Calculated properties

## CsRb2NpO5 (Immm, No. 71)
r2SCAN meta-GGA results
volume of the unit cell: 370.6 Å³
number of atoms in the cell: 18

## BaLaAg2Sn2 (P-3m1)
DFT (PBEsol) results
volume of the unit cell (6 atoms): 168.7 Å³

## WMo3Se8 (P-6m2, No. 187)
rev-vdW-DF2 results
unit-cell volume: 246.3 Å³
number of atoms in the cell: 12
volume per atom: 20.52 Å³

## Li2Ba2Mg2Al2GeSiN8 (C2, No. 5)
r2SCAN meta-GGA results
unit-cell volume: 906.5 Å³
number of formula units Z: 4

## Sc2ReO5 (P4/n, No. 85)
MACE-MPA-0 (machine-learned potential) results
unit cell volume: 368.5 Å³
number of formula units Z: 4

## Sc8MnCu2 (C2/m, No. 12)
DFT (PBEsol) results
unit cell volume (Z = 2): 425.2 Å³
volume per atom: 19.33 Å³

## CaSi2B2O8 (Pnma)
r²SCAN+D3 results
unit-cell volume: 539.8 Å³
number of formula units Z: 4
volume per atom: 10.38 Å³

## U4PS3 (R-3m, No. 166)
r2SCAN meta-GGA results
unit cell volume (hexagonal axes): 525.1 Å³
number of atoms in the cell: 24

## CaInSCl (R3m)
rVV10 results
conventional cell volume (hexagonal axes, 12 atoms): 335.3 Å³

## La2Pt (I4/mcm, No. 140)
r²SCAN+rVV10 results
volume of the conventional unit cell: 348.5 Å³
number of formula units Z: 4

## CuAu-ordered Ga2AsP
SCAN results
conventional cell volume: 86.51 Å³
number of formula units Z: 1

## Cu2ZnGeTe4 (Fmm2, No. 42)
r2SCAN meta-GGA results
cell volume: 870.8 Å³
number of formula units Z: 4
volume per atom: 27.21 Å³

## Cu3Ni2AgIn2 (R3m, No. 160)
r2SCAN meta-GGA results
unit cell volume (hexagonal axes, 24 atoms): 339.7 Å³

## In2AsSb (P-4m2, No. 115)
DFT (PBE) results
unit-cell volume: 132.0 Å³
number of atoms in the cell: 4
volume per atom: 33.00 Å³

## Ta2Nb3W3 (Immm, No. 71)
r2SCAN meta-GGA results
cell volume: 274.1 Å³
number of atoms in the cell: 16
volume per atom: 17.13 Å³

## In2AlAs3 (I-4m2)
DFT-LDA results
unit cell volume (Z = 2): 311.8 Å³
volume per atom: 25.98 Å³